Formula & Space group & System & Method & Remark & Result \\
\hline
Zr$_2$TiBi & P4/mmm & - & r²SCAN & - & states at the Fermi level per eV per atom of its element (Zr 4d) 0.72; states at the Fermi level per eV per atom of its element (Ti 3d) 0.59; states at the Fermi level per eV per atom of its element (Bi 6s) 0.009; states at the Fermi level per eV per atom of its element (Bi 6p) 0.043 \\
IrPdP & P4/nmm & - & r²SCAN & metallic, and in good metals electrons carry most of the heat & bulk over shear modulus 2.95; longitudinal sound speed 4.69 km/s; transverse sound speed 2.26 km/s; mean sound speed 2.55 km/s; Debye temperature 308 K; minimum lattice thermal conductivity 0.85 W/(m K) \\
Ca$_3$Pt$_4$In$_7$ & C2/m & - & r²SCAN & - & permittivity at 633 nm (ε1) -13; permittivity at 633 nm (ε2) 17 \\
rutile titania & - & vacancy-F pair (V$_{Ti}$–F$_{O}$) & r²SCAN & sensitive to the host's soft mode; the host may rearrange around F_O–v_Ti(0); F_O–v_Ti can rearrange into a lower defect & metastable transition level above valence band (0/-1) 0.57 eV \\